DFT results

Sr₃SnSe₄ (Pmm2, No. 25); r²SCAN; net moment per formula unit: 0.00 μB